Calculated properties

| compound | space group | method | shear modulus (Hill average) [GPa] | Young's modulus (Hill average) [GPa] | Poisson's ratio (Hill average) | longitudinal speed of sound in a polycrystal [km/s] | transverse speed of sound in a polycrystal [km/s] | elastic Debye temperature [K] |
|---|---|---|---|---|---|---|---|---|
| orthorhombic MgZn3Se3Te | Amm2, no. 38 | PET-OMat-S (machine-learned potential) | 22.20 | 57.85 | 0.303 | 4.094 | 2.177 | 244.7 |